First-principles data

compound & space group & theory & result \\
\hline
C50H48N6O2 & P-1 & rVV10 & unit cell volume 993.9 Å³; number of formula units Z 1 \\
VAu5BeSb3 & P4/mmm & r²SCAN+rVV10 & unit cell volume (Z = 1) 211.9 Å³ \\